DFT results

r²SCAN run on orthorhombic lanthanum tantalate, neutral vacancy on the O sublattice (VO) finished: change in total cell magnetization due to one vacancy = 0.00 Bohr magnetons
r²SCAN run on Na1 Sc1 Se2 (R-3m), neutral vacancy on the Sc sublattice (VSc) finished: change in total cell magnetization due to one vacancy = 0.00 Bohr magnetons
r²SCAN run on Ruddlesden–Popper Sr4V3O10, neutral vacancy on the O sublattice (v_O) finished: change in total cell magnetization due to one vacancy = 2.03 Bohr magnetons
r2SCAN+U run on Hg4 O25 Ta4 Ti6 (P2), neutral vacancy on the O sublattice (VO) finished: change in total cell magnetization due to one vacancy = 0.00 Bohr magnetons
r²SCAN run on Ag1 Ir1 S2 (P21/m), neutral vacancy on the Ag sublattice (VAg) finished: change in total cell magnetization due to one vacancy = 0.00 Bohr magnetons
r²SCAN run on Ga2 O1 Sc4 (I4/mmm), neutral vacancy on the Ga sublattice (VGa) finished: change in total cell magnetization due to one vacancy = 0.00 Bohr magnetons
r²SCAN run on As2 Mg2 Ni1 Rh1 (P-4m2), neutral vacancy on the Mg sublattice (VMg) finished: change in total cell magnetization due to one vacancy = 0.00 Bohr magnetons
r2SCAN+rVV10 run on Ba2 Hf1 O6 Sn1 (Fm-3m), neutral vacancy on the O sublattice (VO) finished: change in total cell magnetization due to one vacancy = 0.00 Bohr magnetons